SnRhU (P-62m, No. 189)
functional: r²SCAN
remark: the magnetic order is undecided
net magnetic moment: 0.00 μB/formula unit

Hf$_3$Fe$_4$Si$_6$ (I4/mmm, No. 139)
functional: GGA-PBE
net magnetic moment: 0.01 μB/formula unit

BeNaN (R3m, No. 160)
functional: vdW-DF3-opt2
net magnetic moment: 0.00 μB/formula unit

CuBa$_2$F$_6$ (Cmce, No. 64)
functional: r2SCAN0
net magnetic moment: 1.00 μB/formula unit

Ti$_{15}$PtSr$_4$Ba$_{12}$O$_{48}$ (Cm, No. 8)
functional: r2SCANh
net magnetic moment: 0.00 μB/formula unit

WNiF$_6$ (R-3, No. 148)
functional: HSE12s
net magnetic moment: 0.00 μB/formula unit

Li2BeSnSe4 (Pc)
functional: r2SCAN+rVV10
net magnetic moment: 0.00 μB/formula unit

PuLiO$_3$ (Pnma, No. 62)
functional: r²SCAN
net magnetic moment: 3.0 μB/formula unit

Na5Ge4Cl (P-42m)
functional: GGA-PBE
net magnetic moment: 0.00 μB/formula unit

TiSi2O6 (C2)
functional: r²SCAN
net magnetic moment: 0.00 μB/formula unit

AlNiTa (Amm2, No. 38)
functional: r²SCAN
net magnetic moment: 0.00 μB/formula unit

SnCa$_2$SrS$_4$ (P4/mmm, No. 123)
functional: r²SCAN
net magnetic moment: 0.00 μB/formula unit